crystal & space group & system & theory & result \\
\hline
AlInTe3 & No. 160 & - & HSE06+D3 & theoretical Eg (direct) 1.827 eV \\
wurtzite GaN & P63mc & vacancy of Ga next to interstitial H & DFT-r2SCAN & binding energy Eb (V(Ga)^{×} + H(i)^{•} -> (V(Ga)-H(i))^{•}, energy cost of separating the pair) 2.45 eV; binding energy Eb (V(Ga)′ + H(i)^{•} -> (V(Ga)-H(i))^{×}, energy cost of separating the pair) 3.35 eV; binding energy Eb (V(Ga)′′ + H(i)^{•} -> (V(Ga)-H(i))′, energy cost of separating the pair) 3.87 eV; binding energy Eb (V(Ga)′′′ + H(i)^{•} -> (V(Ga)-H(i))′′, energy cost of separating the pair) 4.34 eV \\